Calculated properties

When Li<sub>3</sub>O<sub>6</sub>Ru<sub>2</sub> [C2/m] is calculated with r2SCAN shifted to the HSE06 gap, the refractive index at long wavelengths is 3.17, the electronic permittivity is 10.1, the birefringence at long wavelengths is 1.677, the birefringence at 589 nm is 3.754, the onset of direct absorption at 1 per μm is 1.53 eV and the calculated onset above band gap is 0.06 eV.

When FHfRbSe<sub>2</sub> [P2<sub>1</sub>/m] is calculated with r2SCAN+rVV10 shifted to the HSE06 gap, the refractive index at long wavelengths is 2.28, the electronic permittivity is 5.19, the refractive index at 589 nm is 2.54, the birefringence at long wavelengths is 0.536, the birefringence at 589 nm is 0.924 and the onset of direct absorption at 1 per μm is 2.50 eV.